## BaCu2Se2 in I4/mmm
MACE-MPA-0 (machine-learned potential) results
ΔHf: -0.86 eV/atom

## OS7Ti4 in P21/m, #11
DFT (r2SCAN) results
atomic volume: 19.6 A^3/atom

## TiNbCSe in P63mc, no spin
DFT (PBE) results
elastic shear modulus: 110 GPa
Young modulus: 271 GPa

## Tc2CH in P63/mmc, #194
DFT (r2SCAN) results
mass density: 9.74 g/cm^3
crystal binding energy relative to isolated atoms: 5.65 eV/atom
electronic density of states at the Fermi level N(EF): 0.369 per eV per atom

## FeNbO4 in I41md, #109
r²SCAN+U results
total magnetic moment per atom: 0.00 μB per atom

## B2 AlRu, (001)-plane biaxial strain: +0.8%
SevenNet-0 (machine-learned potential) results
strain energy: 1.246 meV atom⁻¹
avg. in-plane stress (+ = tension): 1.741 GPa

## WSe2 doped to 10^17.1 cm⁻³ with arsenic, grown at 1100 °C in 10^−3.5 bar of hydrogen with the anion chemical potential a fraction 0.15 of the way from the anion-poor to the anion-rich limit, and subsequently annealed at 425 °C
VASP (PBEsol with hybrid band edges) results
log₁₀(p/cm⁻³): 16.44
acceptor level EA: 0.189 eV
supersaturation (μ − μ_sat): -0.958 eV

## ordered Mg0.5Hg0.5S in P-4m2, #115, (001)-plane biaxial strain: -1%
SevenNet-l3i5 (machine-learned potential) results
strain energy: 0.693 meV atom⁻¹
avg. in-plane stress (+ = tension): -0.447 GPa

## IrSeBr in R-3
hybrid DFT (HSE06) results
calculated electronic band gap: 1.89 eV

## Li2Mn2O5 in C2, #5
r²SCAN+U results
largest site-resolved magnetic moment: 2.62 μB
saturation magnetisation μ_0M_s: 0.85 T
ferromagnetic stabilization energy relative to the lowest competing magnetic order: 2 meV per magnetic atom

## BCNb2 in P-3m1, #164
DFT (r2SCAN) results
total magnetic moment per atom: 0.00 μB per atom

## I2Zn in P42/nmc, #137, two-dimensional (2D) nanosheet, 1 layer thick
DFT (LDA) results
cleaving energy: 0.16 J m⁻²

## GeLi2O4Zn in Pmn21, #31
r²SCAN+rVV10 results
total magnetic moment per atom: 0.00 μB per atom

## GeNi2Zn in Fm-3m, #225
DFT (PBE) results
atomic volume: 12.3 A^3/atom

## cubic perovskite CuLaO3, double counting: following, kelvin: 600
PBEsol+DMFT at 600 K, paramagnetic results
DMFT bandgap Eg in the PM phase: 0.0 eV
DFT+DMFT mass enhancement factor: 1.3
DMFT electronic specific heat coefficient per formula unit: 3.3 mJ/(mol K²)
largest screened local moment along one axis from paramagnetic DMFT: 0.1 μB
largest DMFT instantaneous local moment m_inst along the spin quantisation axis: 0.94 μB

## LiTi2NbIn2 in P4/mmm
DFT (r2SCAN) results
atomic volume: 18.5 A^3/atom